- La2NiTiO6 in R-3: DFT (PBEsol) (remark: not the ground state) unit cell volume (hexagonal axes, Z = 3) 352.5 Å³
- In8P5Sb3 in Pm: DFT (PBEsol) unit cell volume 456.4 Å³, number of atoms in the cell 16